Formula & Space group & Functional & Remark & Calculated band gap by G0W0 [eV] \\
\hline
cubic Pb₂Tb₂O₇ & Fd-3m & G0W0 from r2SCAN & 4f levels left out & 2.51 \\